First-principles data

Task: estimate the DFT-PBEsol result for Zr<sub>8</sub>Cu<sub>2</sub>AsP (P4/m).
Answer: unit cell volume 446.6 Å³, number of formula units Z 2 and volume per atom 18.61 Å³